Task: estimate the r2SCAN+U result for NiSr4O6 [R-3c] (T = 300 K).
Answer: median mean free path Λ of thermal energy carriers 27 nm, median group velocity of heat-carrying phonons 2.9 km s⁻¹ and median relaxation time of heat-carrying phonons 8.0 ps